orthorhombic RuCuAl₂ in #67 was studied in r²SCAN (remark: elastically unstable), where its elastic constant C44 equals 89.2 GPa, its elastic constant C55 equals -29.0 GPa and its elastic constant C66 equals 115 GPa.
cubic BaSr₃Cu in #221 was studied in r²SCAN, where its elastic constant C11 equals 29.0 GPa, its elastic constant C12 equals 9.3 GPa and its elastic constant C44 equals 9.3 GPa.
Gd3Au7Sn3 in P63/m was studied in r²SCAN, where its elastic constant C11 equals 131 GPa, its elastic constant C12 equals 99.2 GPa, its elastic constant C13 equals 64.8 GPa, its elastic constant C33 equals 126 GPa and its elastic constant C44 equals 29.0 GPa.
Within r2SCAN+rVV10, K3CeBi3Se8 in R-3m is found to have an elastic constant C11 of 69.1 GPa, an elastic constant C12 of 19.9 GPa, an elastic constant C13 of 18.9 GPa, an elastic constant C33 of 43.5 GPa, an elastic constant C44 of 18.8 GPa and an elastic constant C14 of -8.5 GPa.
tetragonal Nb₅PdPt₄ in #123 was studied in r²SCAN, where its elastic constant C11 equals 439 GPa, its elastic constant C12 equals 91.6 GPa, its elastic constant C13 equals 172 GPa, its elastic constant C33 equals 399 GPa, its elastic constant C44 equals 148 GPa and its elastic constant C66 equals 49.2 GPa.
orthorhombic Rb₄Nb₂OS₁₀ in #29 was studied in r2SCAN+rVV10, where its elastic constant C11 equals 35.5 GPa, its elastic constant C12 equals 16.9 GPa, its elastic constant C13 equals 13.9 GPa, its elastic constant C22 equals 33.2 GPa, its elastic constant C23 equals 13.1 GPa and its elastic constant C33 equals 29.8 GPa.
tetragonal Ti₄FePd₃ in #123 was studied in r²SCAN, where its elastic constant C11 equals 242 GPa, its elastic constant C12 equals 65.5 GPa, its elastic constant C13 equals 135 GPa, its elastic constant C33 equals 237 GPa, its elastic constant C44 equals 70.5 GPa and its elastic constant C66 equals 36.5 GPa.
Within r²SCAN, lithium fluoride is found to have an elastic constant C11 of 139 GPa, an elastic constant C12 of 46.9 GPa and an elastic constant C44 of 67.3 GPa. In experiments on it, the C11 is 114 GPa (single crystal, 298 K, adiabatic), the C12 is 42 GPa (cubic, single crystal, 298 K) and the C44 is 63.2 GPa (cubic, single crystal, 298 K).
tetragonal ScZr₂Pt₂ in #127 was studied in r²SCAN, where its elastic constant C11 equals 192 GPa, its elastic constant C12 equals 139 GPa, its elastic constant C13 equals 120 GPa, its elastic constant C33 equals 203 GPa, its elastic constant C44 equals 49.9 GPa and its elastic constant C66 equals 57.9 GPa.
Within r²SCAN, Nb3Mo3SnSi in R3 is found to have an elastic constant C11 of 358 GPa, an elastic constant C12 of 136 GPa, an elastic constant C13 of 147 GPa, an elastic constant C33 of 342 GPa, an elastic constant C44 of 123 GPa and an elastic constant C14 of 18.8 GPa.
Within r²SCAN, tetragonal ScCoRhSi₂ in #119 is found to have an elastic constant C11 of 273 GPa, an elastic constant C12 of 135 GPa, an elastic constant C13 of 107 GPa, an elastic constant C33 of 307 GPa, an elastic constant C44 of 88.0 GPa and an elastic constant C66 of 125 GPa.
Sr2In5Sn4 in C2/m was studied in r²SCAN, where its elastic constant C44 equals 13.9 GPa, its elastic constant C55 equals 13.6 GPa, its elastic constant C66 equals 10.3 GPa, its elastic constant C15 equals 0.1 GPa, its elastic constant C25 equals -5.3 GPa and its elastic constant C35 equals 5.0 GPa.